First-principles data

r²SCAN run on PbMg4Se2Te3 in I-4m2 finished: volume per atom = 33 Å3/atom
r²SCAN run on Co₅PtAl₆ in Cmmm finished: volume per atom = 12 Å3/atom